Calculations on BiGaO2S in P4mm, No. 99 with r2SCAN yield a static dielectric constant of 28.6.